Calculated properties

[r2SCAN + SOC] monoclinic ZnSn2Se4 [C2, no. 5]: spin-orbit-induced spin splitting in the valence band = 37 meV, energy separation of the spin-split conduction bands = 6 meV, coefficient α of the linear-in-k spin splitting in the conduction band = 0.25 eV Å
[r2SCAN + SOC] rhombohedral N [R-3c, no. 167]: spin-orbit-induced spin splitting in the valence band = 0.00 meV, VB spin-splitting coefficient α = 0.00 eV Å, energy separation of the spin-split conduction bands = 0.00 meV, coefficient α of the linear-in-k spin splitting in the conduction band = 0.00 eV Å
[r2SCAN + SOC] C3BiH9 [P-1]: spin-orbit-induced spin splitting in the valence band = 0.00 meV, VB spin-splitting coefficient α = 0.00 eV Å, energy separation of the spin-split conduction bands = 0.00 meV, coefficient α of the linear-in-k spin splitting in the conduction band = 0.00 eV Å
[r2SCAN + SOC] Cs2SiOSe2 [C2/m]: spin-orbit-induced spin splitting in the valence band = 0.00 meV, VB spin-splitting coefficient α = 0.00 eV Å, energy separation of the spin-split conduction bands = 0.00 meV, coefficient α of the linear-in-k spin splitting in the conduction band = 0.00 eV Å
[r2SCAN + SOC] RbAgScBr5 [C2/c]: spin-orbit-induced spin splitting in the valence band = 0.00 meV, VB spin-splitting coefficient α = 0.00 eV Å, energy separation of the spin-split conduction bands = 0.00 meV, coefficient α of the linear-in-k spin splitting in the conduction band = 0.00 eV Å
[r2SCAN + SOC] trigonal Cs2TeO3 [P321, no. 150]: spin-orbit-induced spin splitting in the valence band = 0.00 meV, energy separation of the spin-split conduction bands = 0.00 meV
[r2SCAN + SOC] orthorhombic K2RuONCl5 [Pnma, no. 62]: spin-orbit-induced spin splitting in the valence band = 0.00 meV, VB spin-splitting coefficient α = 0.00 eV Å, energy separation of the spin-split conduction bands = 0.00 meV, coefficient α of the linear-in-k spin splitting in the conduction band = 0.00 eV Å
[r2SCAN + SOC] ZnO [P63mc]: spin-orbit-induced spin splitting in the valence band = 0.00 meV, energy separation of the spin-split conduction bands = 0.00 meV
[r2SCAN + SOC] triclinic C15H14CuIN6O2 [P-1, no. 2]: spin-orbit-induced spin splitting in the valence band = 0.00 meV, VB spin-splitting coefficient α = 0.00 eV Å, energy separation of the spin-split conduction bands = 0.00 meV, coefficient α of the linear-in-k spin splitting in the conduction band = 0.00 eV Å
[r2SCAN + SOC] triclinic Ba10LaBi9O30 [P-1, no. 2]: spin-orbit-induced spin splitting in the valence band = 0.00 meV, VB spin-splitting coefficient α = 0.00 eV Å, energy separation of the spin-split conduction bands = 0.00 meV, coefficient α of the linear-in-k spin splitting in the conduction band = 0.00 eV Å
[r2SCAN + SOC] rhombohedral KLi2TlF6 [R3, no. 146]: spin-orbit-induced spin splitting in the valence band = 3 meV, energy separation of the spin-split conduction bands = 0.00 meV
[r2SCAN + SOC] Rb2O2H2SeCl4 [Cmc21]: spin-orbit-induced spin splitting in the valence band = 0.00 meV, energy separation of the spin-split conduction bands = 0.00 meV
[r2SCAN + SOC] monoclinic CaCdCl4 [P2/m, no. 10]: spin-orbit-induced spin splitting in the valence band = 0.00 meV, VB spin-splitting coefficient α = 0.00 eV Å, energy separation of the spin-split conduction bands = 0.00 meV, coefficient α of the linear-in-k spin splitting in the conduction band = 0.00 eV Å
[r2SCAN + SOC] trigonal TlZnSbF6 [P3, no. 143]: spin-orbit-induced spin splitting in the valence band = 5 meV, energy separation of the spin-split conduction bands = 130 meV
[r2SCAN + SOC] monoclinic C7H9ClO3 [P2_1, no. 4]: spin-orbit-induced spin splitting in the valence band = 0.00 meV, energy separation of the spin-split conduction bands = 0.00 meV
[r2SCAN + SOC] monoclinic SrP2 [P2_1/c, no. 14]: spin-orbit-induced spin splitting in the valence band = 0.00 meV, VB spin-splitting coefficient α = 0.00 eV Å, energy separation of the spin-split conduction bands = 0.00 meV, coefficient α of the linear-in-k spin splitting in the conduction band = 0.00 eV Å
[r2SCAN + SOC] monoclinic Na3Y(BO3)2 [P2_1/c, no. 14]: spin-orbit-induced spin splitting in the valence band = 0.00 meV, VB spin-splitting coefficient α = 0.00 eV Å, energy separation of the spin-split conduction bands = 0.00 meV, coefficient α of the linear-in-k spin splitting in the conduction band = 0.00 eV Å
[r2SCAN + SOC] triclinic C10H26Cl2MgN6O8 [P-1, no. 2]: spin-orbit-induced spin splitting in the valence band = 0.00 meV, VB spin-splitting coefficient α = 0.00 eV Å, energy separation of the spin-split conduction bands = 0.00 meV, coefficient α of the linear-in-k spin splitting in the conduction band = 0.00 eV Å
[r2SCAN + SOC] rhombohedral LaInO3 [R-3c, no. 167]: spin-orbit-induced spin splitting in the valence band = 0.00 meV, VB spin-splitting coefficient α = 0.00 eV Å, energy separation of the spin-split conduction bands = 0.00 meV, coefficient α of the linear-in-k spin splitting in the conduction band = 0.00 eV Å
[r2SCAN + SOC] tetragonal NaGaI2 [P4/mmm, no. 123]: spin-orbit-induced spin splitting in the valence band = 0.00 meV, VB spin-splitting coefficient α = 0.00 eV Å, energy separation of the spin-split conduction bands = 0.00 meV, coefficient α of the linear-in-k spin splitting in the conduction band = 0.00 eV Å
[r2SCAN + SOC] monoclinic Li3Y2BiSe6 [C2/m, no. 12]: spin-orbit-induced spin splitting in the valence band = 0.00 meV, VB spin-splitting coefficient α = 0.00 eV Å, energy separation of the spin-split conduction bands = 0.00 meV, coefficient α of the linear-in-k spin splitting in the conduction band = 0.00 eV Å
[r2SCAN + SOC] monoclinic K6ICl5 [C2/m, no. 12]: spin-orbit-induced spin splitting in the valence band = 0.00 meV, VB spin-splitting coefficient α = 0.00 eV Å, energy separation of the spin-split conduction bands = 0.00 meV, coefficient α of the linear-in-k spin splitting in the conduction band = 0.00 eV Å
[r2SCAN + SOC] Rb3Ir2H9 [P63/mmc]: spin-orbit-induced spin splitting in the valence band = 0.00 meV, VB spin-splitting coefficient α = 0.00 eV Å, energy separation of the spin-split conduction bands = 0.00 meV, coefficient α of the linear-in-k spin splitting in the conduction band = 0.00 eV Å
[r2SCAN + SOC] orthorhombic YCuS2 [Pnma, no. 62]: spin-orbit-induced spin splitting in the valence band = 0.00 meV, VB spin-splitting coefficient α = 0.00 eV Å, energy separation of the spin-split conduction bands = 0.00 meV, coefficient α of the linear-in-k spin splitting in the conduction band = 0.00 eV Å
[r2SCAN + SOC] monoclinic C6H4N2Se [P2_1/c, no. 14]: spin-orbit-induced spin splitting in the valence band = 0.00 meV, VB spin-splitting coefficient α = 0.00 eV Å, energy separation of the spin-split conduction bands = 0.00 meV, coefficient α of the linear-in-k spin splitting in the conduction band = 0.00 eV Å
[r2SCAN + SOC] trigonal Cs2Sn(PO4)2 [P-3, no. 147]: spin-orbit-induced spin splitting in the valence band = 0.00 meV, VB spin-splitting coefficient α = 0.00 eV Å, energy separation of the spin-split conduction bands = 0.00 meV, coefficient α of the linear-in-k spin splitting in the conduction band = 0.00 eV Å
[r2SCAN + SOC] monoclinic KUO3I [P2_1/m, no. 11]: spin-orbit-induced spin splitting in the valence band = 0.00 meV, VB spin-splitting coefficient α = 0.00 eV Å, energy separation of the spin-split conduction bands = 0.00 meV, coefficient α of the linear-in-k spin splitting in the conduction band = 0.00 eV Å
[r2SCAN + SOC] monoclinic RbK3Na2Br6 [C2/m, no. 12]: spin-orbit-induced spin splitting in the valence band = 0.00 meV, VB spin-splitting coefficient α = 0.00 eV Å, energy separation of the spin-split conduction bands = 0.00 meV, coefficient α of the linear-in-k spin splitting in the conduction band = 0.00 eV Å
[r2SCAN + SOC] tetragonal La2Hf2O5Se2 [I4/mmm, no. 139]: spin-orbit-induced spin splitting in the valence band = 0.00 meV, VB spin-splitting coefficient α = 0.00 eV Å, energy separation of the spin-split conduction bands = 0.00 meV, coefficient α of the linear-in-k spin splitting in the conduction band = 0.00 eV Å
[r2SCAN + SOC] trigonal Cs2LiRhH6 [P-3m1, no. 164]: spin-orbit-induced spin splitting in the valence band = 0.00 meV, VB spin-splitting coefficient α = 0.00 eV Å, energy separation of the spin-split conduction bands = 0.00 meV, coefficient α of the linear-in-k spin splitting in the conduction band = 0.00 eV Å
[r2SCAN + SOC] monoclinic K2Na4Ge2O7 [P2_1, no. 4]: spin-orbit-induced spin splitting in the valence band = 3 meV, energy separation of the spin-split conduction bands = 0.00 meV
[r2SCAN + SOC] trigonal Cs3LaU2O9 [P-3m1, no. 164]: spin-orbit-induced spin splitting in the valence band = 0.00 meV, VB spin-splitting coefficient α = 0.00 eV Å, energy separation of the spin-split conduction bands = 0.00 meV, coefficient α of the linear-in-k spin splitting in the conduction band = 0.00 eV Å